Simulation summary

GGA-PBEsol predicts that tetragonal LuScSb (space group I4/mmm) has an enthalpy of formation of -0.80 eV/atom.

LDA predicts that hexagonal LaHgGa (space group P6_3/mmc) has a density of states within about 0.2 eV of the Fermi energy of 0.797 states/eV per atom.

r²SCAN gives antiperovskite Er3InN an Er 5d projected DOS at the Fermi level (states/eV per Er atom) of 0.57, an In 5s projected DOS at the Fermi level (states/eV per In atom) of 0.001, an In 5p projected DOS at the Fermi level (states/eV per In atom) of 0.011 and a N 2p projected DOS at the Fermi level (states/eV per N atom) of 0.031.

r²SCAN shifted to the HSE06 gap gives rhombohedral Na2TlAgF6 (space group R3) a refractive index extrapolated to infinite wavelength of 1.57, an optical dielectric constant of 2.48, a real part of the complex refractive index at 589 nm of 1.61, a birefringence in the long-wavelength limit of 0.000, a birefringence at 589 nm of 0.003 and a direct-transition absorption onset at α = 1 × 10⁴ cm⁻¹ of 3.01 eV.

r²SCAN gives orthorhombic ScNiSi3 (space group Cmmm) an electron-phonon resistivity at 300 K of 24.0 μΩ cm.

r²SCAN predicts that orthorhombic Ca5LaTl6 (space group Cmmm) has a L* of 81, a colour parameter a* of 4, a CIELAB yellow-blue coordinate b* of 1 and a CIE 1976 a,b chroma of 4.

r²SCAN predicts that tetragonal La4Rh2Pd (space group I-42d) has a closest La–Rh contact distance of 2.79 Å and a closest La–Pd contact distance of 2.93 Å.

r²SCAN + spin-orbit coupling predicts that holes in Ca2AlNbO6 (space group P21/c) has a thermopower at 900 K for a doping level of 1e+18 cm⁻³ of 897 μV/K, a thermopower at 900 K for a doping level of 1e+19 cm⁻³ of 699 μV/K, a thermopower at 900 K for a doping level of 1e+20 cm⁻³ of 501 μV/K and a thermopower at 900 K for a doping level of 1e+21 cm⁻³ of 303 μV/K.

r²SCAN+rVV10 gives trigonal La2TeS2 (space group P-3m1) a density-of-states mass of conduction electrons of 1.0 m₀, a 300 K effective density of conduction-band states NC of 2.7e+19 cm⁻³, a gap to the next-higher conduction band of 0.85 eV, a hole mass of 0.73 m₀, a density of states effective mass of holes of 0.67 m₀ and a VB effective density of states at 300 K of 1.4e+19 cm⁻³.

r²SCAN + spin-orbit coupling gives alpha-gallium germanium telluride (remark: The undoped crystal's own electrons and holes change the coefficient by 10 μV/K or more up to 10¹⁸ per cm³ at 600 K and up to 10¹⁹ at 900 K, and the second set's often at heavier doping and lower temperature too. Those values, of which some even have their sign reversed, hang on the gap, and on giving electrons and holes the same relaxation time. r2SCAN usually makes a gap too narrow. HSE06 gives these bands a gap of 0.80 eV) an intrinsic a-axis conductivity per unit relaxation time (σa/τ) at T = 300 K of 0.00012 ×10¹⁸ per Ω m s, an intrinsic a-axis conductivity per unit relaxation time (σa/τ) at T = 600 K of 0.041 ×10¹⁸ per Ω m s, an intrinsic a-axis conductivity per unit relaxation time (σa/τ) at T = 900 K of 0.37 ×10¹⁸ per Ω m s, a ratio of c-axis electrical conductivity to relaxation time at 300 K without doping of 0.00027 ×10¹⁸ per Ω m s, a ratio of c-axis electrical conductivity to relaxation time at 600 K without doping of 0.083 ×10¹⁸ per Ω m s and a ratio of c-axis electrical conductivity to relaxation time at 900 K without doping of 0.68 ×10¹⁸ per Ω m s.

r²SCAN+rVV10 predicts that α-tin selenide (space group Pnma) has an average phonon frequency of the Sn atoms of 90 cm^-1 and an average phonon frequency of the Se atoms of 124 cm^-1.

HSE06 gives Fr3Ca2I2Br5 (space group I4/mmm) a theoretical bandgap energy of 5.08 eV.